Yb₂CdSb₂ (space group Cmc2₁) by HSE06 with spin–orbit coupling => undoped carriers of each sign (300 K) 3.7e+19 per cm³, undoped carriers of each sign (600 K) 4.6e+19 per cm³, undoped carriers of each sign (900 K) 6.4e+19 per cm³
TiAsTe (space group Immm) by HSE06 with spin–orbit coupling => undoped carriers of each sign (300 K) 1.6e+20 per cm³, undoped carriers of each sign (600 K) 2e+20 per cm³, undoped carriers of each sign (900 K) 2.7e+20 per cm³
BaSr₂Sb₂ (space group P3̄m1) by HSE06 with spin–orbit coupling => undoped carriers of each sign (900 K) 1e+16 per cm³
ZnPdTeO₆ (space group P3̄1c) by r2SCAN with spin–orbit coupling => undoped carriers of each sign (900 K) 1.1e+16 per cm³
CdTe (space group P6₄22) by r2SCAN with spin–orbit coupling (remark: The undoped crystal's own electrons and holes change the coefficient by 10 μV/K or more up to 10¹⁹ per cm³ at 900 K, and the second set's often at heavier doping and lower temperature too. Those values hang on the gap, and on giving electrons and holes the same relaxation time. r2SCAN usually makes a gap too narrow. HSE06 gives these bands a gap of 0.81 eV) => undoped carriers of each sign (300 K) 4.2e+13 per cm³, undoped carriers of each sign (600 K) 3.5e+16 per cm³, undoped carriers of each sign (900 K) 4.4e+17 per cm³
HgZnTe₂ (space group P4̄m2) by HSE06 with spin–orbit coupling => undoped carriers of each sign (600 K) 7.1e+15 per cm³, undoped carriers of each sign (900 K) 1.4e+17 per cm³
In₆Se₇ (space group P2₁/m) by HSE06 with spin–orbit coupling => undoped carriers of each sign (300 K) 1.3e+16 per cm³, undoped carriers of each sign (600 K) 8.4e+17 per cm³, undoped carriers of each sign (900 K) 5.1e+18 per cm³
Sb₂TeSe₂ (space group R3̄m) by r2SCAN with spin–orbit coupling (remark: The undoped crystal's own electrons and holes change the coefficient by 10 μV/K or more up to 10¹⁹ per cm³ at 600 K and up to 10²⁰ at 900 K, and the second set's often at heavier doping and lower temperature too. Those values, of which some even have their sign reversed, hang on the gap, and on giving electrons and holes the same relaxation time. r2SCAN usually makes a gap too narrow. HSE06 gives these bands a gap of 0.50 eV) => undoped carriers of each sign (300 K) 4.6e+15 per cm³, undoped carriers of each sign (600 K) 9.3e+17 per cm³, undoped carriers of each sign (900 K) 8.7e+18 per cm³
Ag₂CdSiTe₃S (space group Cm) by r2SCAN with spin–orbit coupling (remark: The undoped crystal's own electrons and holes change the coefficient by 10 μV/K or more up to 10¹⁹ per cm³ at 900 K, and the second set's often at heavier doping and lower temperature too. Those values hang on the gap, and on giving electrons and holes the same relaxation time. r2SCAN usually makes a gap too narrow. HSE06 gives these bands a gap of 1.13 eV) => undoped carriers of each sign (600 K) 2.1e+16 per cm³, undoped carriers of each sign (900 K) 4.7e+17 per cm³
Ba₂NF (space group R3̄m) by r2SCAN with spin–orbit coupling (remark: The undoped crystal's own electrons and holes change the coefficient by 10 μV/K or more up to 10¹⁹ per cm³ at 900 K, and the second set's often at heavier doping and lower temperature too. Those values, of which some even have their sign reversed, hang on the gap, and on giving electrons and holes the same relaxation time. r2SCAN usually makes a gap too narrow. HSE06 gives these bands a gap of 1.89 eV) => undoped carriers of each sign (900 K) 4.7e+17 per cm³
Cu₂WO₄ (space group P1̄) by r2SCAN with spin–orbit coupling (remark: The undoped crystal's own electrons and holes change the coefficient by 10 μV/K or more up to 10¹⁹ per cm³ at 900 K, and the second set's often at heavier doping and lower temperature too. Those values, of which some even have their sign reversed, hang on the gap, and on giving electrons and holes the same relaxation time. r2SCAN usually makes a gap too narrow. HSE06 gives these bands a gap of 2.29 eV; The holes are so heavy that they may hop rather than move in bands, which the calculation assumes) => undoped carriers of each sign (600 K) 7.7e+15 per cm³, undoped carriers of each sign (900 K) 7.3e+17 per cm³
Ca2GaGeP (space group P21/m) by r2SCAN with spin–orbit coupling (remark: The undoped crystal's own electrons and holes change the coefficient by 10 μV/K or more up to 10¹⁹ per cm³ at 300 K, up to 10¹⁹ at 600 K and up to 10²⁰ at 900 K, and the second set's often at heavier doping and lower temperature too. Those values hang on the gap, and on giving electrons and holes the same relaxation time. r2SCAN usually makes a gap too narrow. HSE06 gives these bands a gap of 0.34 eV) => undoped carriers of each sign (300 K) 3.3e+18 per cm³, undoped carriers of each sign (600 K) 2.1e+19 per cm³, undoped carriers of each sign (900 K) 5.3e+19 per cm³
AuS (space group C2/m) by r2SCAN with spin–orbit coupling (remark: The undoped crystal's own electrons and holes change the coefficient by 10 μV/K or more up to 10¹⁸ per cm³ at 600 K and up to 10¹⁹ at 900 K, and the second set's often at heavier doping and lower temperature too. Those values, of which some even have their sign reversed, hang on the gap, and on giving electrons and holes the same relaxation time. r2SCAN usually makes a gap too narrow. HSE06 gives these bands a gap of 1.00 eV) => undoped carriers of each sign (300 K) 6.2e+14 per cm³, undoped carriers of each sign (600 K) 4.5e+17 per cm³, undoped carriers of each sign (900 K) 5.4e+18 per cm³